First-principles data

Pb4SnS5 (space group I4/mmm) by r²SCAN+rVV10 => cell volume (Z = 2) 516.8 Å³
NaNCO (space group R3m) by MACE-MPA-0 (machine-learned potential) => unit-cell volume (hexagonal axes) 180.6 Å³, number of atoms in the cell 12, volume per atom 15.05 Å³